{"compound": "CuB2S4O16", "space_group": "P-1, no. 2", "system": "at a temperature of 300 K", "method": "r2SCAN", "median group velocity v_g of the heat carriers in the most thermally resistive direction [km s⁻¹]": 1.5}
{"compound": "Pt2Al3", "space_group": "P-3m1, no. 164", "system": "point defect Nb_Al (6-fold site), site fraction 1/18", "method": "PBEsol", "electronic density of states near the Fermi level (within about 0.4 eV) [states/eV per atom]": 0.272}
{"compound": "CsAgO2", "space_group": "C2/c", "system": "on the lattice of RbAgO2", "method": "LDA", "calculated lowest direct band-gap energy E_dir [eV]": 1.147}
{"compound": "CoNiPt", "space_group": "P2_1/m, no. 11", "method": "r2SCAN", "plasma frequency ω_p [eV]": 5.44, "rms band velocity at the Fermi level [×10⁵ m/s]": 3.87, "bulk resistivity × electron mean free path [×10⁻¹⁶ Ω m²]": 8.66, "minimum plasma energy ħω_p [eV]": 4.76, "maximum Drude plasma frequency [eV]": 6.46, "product of bulk resistivity and mean free path (ρ_0λ) along the optimal axis [×10⁻¹⁶ Ω m²]": 6.15}
{"compound": "SrThF6", "space_group": "R-3, no. 148", "method": "r2SCAN0", "calculated energy gap [eV]": 9.91}
{"compound": "amorphous Zr0.7Si0.3O2 on 4H-SiC", "method": "r2SCAN with hybrid band edges", "remark": "a learned potential made the glass", "valence band offset (hole barrier) [eV]": 2.20}
{"compound": "In6P3NSb2", "space_group": "P3m1, no. 156", "method": "WC", "remark": "doubtful: it includes the strain energy of another functional's geometry", "enthalpy of formation [eV atom⁻¹]": 0.01}
{"compound": "ZnCuP2O7", "space_group": "P1", "method": "r2SCAN", "enthalpy of formation [eV atom⁻¹]": -1.99}
{"compound": "BaMn2O(PO4)2", "space_group": "C2", "method": "r2SCAN+U", "average vibrational frequency of the barium atoms [cm-1]": 91, "average vibrational frequency of the manganese atoms [cm-1]": 263, "average vibrational frequency of the phosphorus atoms [cm-1]": 630, "average vibrational frequency of the oxygen atoms [cm-1]": 497}
{"compound": "LaRh2Cu2B", "space_group": "Cmm2, no. 35", "method": "r2SCAN", "ε_2 at 0.5 eV excluding the intraband (Drude) term": 65, "ε_2 at 0.75 eV excluding the intraband (Drude) term": 49, "ε_2 at 1 eV excluding the intraband (Drude) term": 45, "ε_2 at 1.25 eV excluding the intraband (Drude) term": 29, "ε_2 at 1.5 eV excluding the intraband (Drude) term": 21, "ε_2 at 2 eV excluding the intraband (Drude) term": 18}
{"compound": "K3Sb2Cl9", "space_group": "P-3m1, no. 164", "method": "r2SCAN+rVV10", "enthalpy of formation [eV atom⁻¹]": -1.59}
{"compound": "NiCu2(01-11) slab", "space_group": "P-3m1, no. 164", "method": "r2SCAN", "E_surf [J/m²]": 1.79}